First-principles data

Task: estimate the HSE06+D3 result for BiMg₂Sb₃I₄ in R3m, no. 160.
Answer: magnetic moment 0.00 μB/formula unit

Q: What does GGA-PBE give for BeB₅P₃ in P4̄2m, no. 111?
A: The magnetic moment is 0.00 μB/formula unit.

Q: What does r2SCAN meta-GGA give for Ni4Zn3Si in Im-3m?
A: The magnetic moment is 0.00 μB/formula unit.

Q: What does BEEF-vdW give for BaMoOsP₂ in I4̄m2, no. 119?
A: The magnetic moment is 0.00 μB/formula unit.

Task: estimate the r2SCAN meta-GGA result for Zr₄NiCu in I422, no. 97.
Answer: magnetic moment 0.00 μB/formula unit

Task: estimate the r²SCANh result for La₃BN₄ in Pnma, no. 62.
Answer: magnetic moment 0.00 μB/formula unit

Q: What does r²SCAN+rVV10 give for cubic CaZrF₆?
A: The magnetic moment is 0.00 μB/formula unit.

Task: estimate the HSE06 hybrid DFT result for Pb2Cr3As2O2 in I-4m2 (remark: another spin order may be lower).
Answer: magnetic moment 3.42 μB/formula unit

Q: What does r2SCAN meta-GGA give for Be3ZnPo4 in P-43m?
A: The magnetic moment is 0.00 μB/formula unit.

Q: What does HSE06@PBE give for KMoAl2F6 in Fm-3m (remark: another spin order may be lower)?
A: The magnetic moment is 3.0 μB/formula unit.

Q: What does GGA-PBEsol give for MoAu₃ in Pmmn, no. 59 (remark: another spin order may be lower)?
A: The magnetic moment is 0.82 μB/formula unit.

Task: estimate the HISS result for UPdAs₂ in P4/nmm, no. 129 (remark: another spin order may be lower).
Answer: magnetic moment 1.73 μB/formula unit

Task: estimate the GGA-PBE result for Ni₂CoCl₆ in P3̄1m, no. 162.
Answer: magnetic moment 0.00 μB/formula unit

Task: estimate the r2SCAN meta-GGA result for RhCu₇Al₆ in P3m1, no. 156.
Answer: magnetic moment 0.00 μB/formula unit

Q: What does r²SCAN+D3 give for Cu3CdTi4O12 in Im-3 (remark: in its own antiferromagnetic order)?
A: The magnetic moment is 0.00 μB/formula unit.

Q: What does r2SCAN meta-GGA give for Zr3PdZn3 in Imm2?
A: The magnetic moment is 1.32 μB/formula unit.

Task: estimate the r2SCAN meta-GGA result for Hf₅TaC₆ in C2/m, no. 12.
Answer: magnetic moment 0.00 μB/formula unit

Q: What does r2SCAN meta-GGA give for Y2RuO5 in C2/c?
A: The magnetic moment is 0.00 μB/formula unit.

Task: estimate the r²SCAN+rVV10 result for Cs₁₂Cd₆Te₁₁ in Cm, no. 8.
Answer: magnetic moment 0.00 μB/formula unit

Task: estimate the r2SCAN meta-GGA result for HfTaH₄ in P4/mmm, no. 123.
Answer: magnetic moment 0.00 μB/formula unit

Q: What does DFT-LDA give for KCoMnAs₂ in I4̄m2, no. 119 (remark: another spin order may be lower)?
A: The magnetic moment is 1.43 μB/formula unit.

Q: What does r2SCAN meta-GGA give for Fe₃Co₄Pt₅ in Pmmm, no. 47 (remark: another spin order may be lower)?
A: The magnetic moment is 19.05 μB/formula unit.

Q: What does r²SCAN+rVV10 give for Cd₃In₂Se₆ in P3̄m1, no. 164?
A: The magnetic moment is 0.00 μB/formula unit.

Task: estimate the r²SCAN+rVV10 result for Rb₄RhSCl₁₂ in P4/mmm, no. 123.
Answer: magnetic moment 0.00 μB/formula unit

Task: estimate the r2SCAN meta-GGA result for YInP₂Se₆ in P2₁, no. 4.
Answer: magnetic moment 0.00 μB/formula unit

Task: estimate the r²SCANh result for Sr3WN4 in Pmn21.
Answer: magnetic moment 0.00 μB/formula unit

Q: What does optB86b-vdW give for Na₂IrO₃ in C2/m, no. 12?
A: The magnetic moment is 1.00 μB/formula unit.

Task: estimate the r2SCAN meta-GGA result for MnZr23N12 in Pmm2.
Answer: magnetic moment 0.00 μB/formula unit

Q: What does HSEsol give for tetragonal Fe2B in I4/mcm?
A: The magnetic moment is 5.15 μB/formula unit.

Task: estimate the r²SCAN+rVV10 result for AgMgGaTe₃ in Cm, no. 8.
Answer: magnetic moment 0.00 μB/formula unit

Q: What does r2SCAN meta-GGA give for Co3Ni3Si2 in R3m?
A: The magnetic moment is 5.46 μB/formula unit.

Task: estimate the r2SCAN meta-GGA result for Li₂TiCl₄ in Imma, no. 74.
Answer: magnetic moment 0.00 μB/formula unit